{"compound": "MnFe intermetallic", "space_group": "Imma, #74", "method": "r²SCAN", "interband ε2 (3 eV)": 15, "interband ε2 (5 eV)": 8.0}
{"compound": "BaInSi (barium indium silicide)", "space_group": "Imma, #74", "method": "r²SCAN", "interband ε2 (0.5 eV)": 32, "interband ε2 (0.75 eV)": 25, "interband ε2 (1 eV)": 21, "interband ε2 (1.25 eV)": 17, "interband ε2 (1.5 eV)": 14, "interband ε2 (2 eV)": 10}
{"compound": "Dy2RhSi3 (dysprosium rhodium silicide)", "space_group": "P6_3/mmc, #194", "method": "r²SCAN", "interband ε2 (0.5 eV)": 31, "interband ε2 (0.75 eV)": 33, "interband ε2 (1 eV)": 24, "interband ε2 (1.25 eV)": 16, "interband ε2 (1.5 eV)": 20, "interband ε2 (2 eV)": 22}
{"compound": "Sr2Pd6Sb3 (strontium palladium antimonide)", "space_group": "P-62m, #189", "method": "r²SCAN", "interband ε2 (0.5 eV)": 42, "interband ε2 (0.75 eV)": 36, "interband ε2 (1 eV)": 30, "interband ε2 (1.25 eV)": 28, "interband ε2 (1.5 eV)": 23, "interband ε2 (2 eV)": 19}
{"compound": "Nb3Pd intermetallic", "space_group": "Cmmm, #65", "method": "r²SCAN", "interband ε2 (0.5 eV)": 81, "interband ε2 (0.75 eV)": 67, "interband ε2 (1 eV)": 57, "interband ε2 (1.25 eV)": 48, "interband ε2 (1.5 eV)": 41, "interband ε2 (2 eV)": 27}
{"compound": "Sc4ZnSnN2", "space_group": "P-6m2", "method": "r²SCAN", "interband ε2 (0.5 eV)": 42, "interband ε2 (0.75 eV)": 44, "interband ε2 (1 eV)": 41, "interband ε2 (1.25 eV)": 22, "interband ε2 (1.5 eV)": 18, "interband ε2 (2 eV)": 12}
{"compound": "La2Ni5C3 (lanthanum nickel carbide)", "space_group": "P4/mbm, #127", "method": "r²SCAN", "interband ε2 (3 eV)": 11, "interband ε2 (5 eV)": 7.0}
{"compound": "Zr12AgIn3 intermetallic", "space_group": "P4/mmm, #123", "method": "r²SCAN", "interband ε2 (0.5 eV)": 67, "interband ε2 (0.75 eV)": 70, "interband ε2 (1 eV)": 51, "interband ε2 (1.25 eV)": 40, "interband ε2 (1.5 eV)": 31, "interband ε2 (2 eV)": 19}